Computed values

Task: estimate the r2SCAN result for the samarium zirconium fluoride SmZrF7 (space group P21/c, monoclinic).
Answer: isochoric specific heat at 298 K 0.513 J/(g K)

Q: What does r2SCAN+rVV10 give for TaHg2BiO3F3 (space group Pc, monoclinic)?
A: The least plasma energy over polarisations is 0.06 eV, the ratio of the second-greatest to the greatest of the three principal plasma energies is 0.58, the share of sunlight that a flat surface absorbs is 63 %, the transmittance of daylight through a film 10 nm thick is 73 %, the plasmonic quality −ε1/ε2 at 633 nm is 0.00 and the reflectance at 633 nm is 39 %.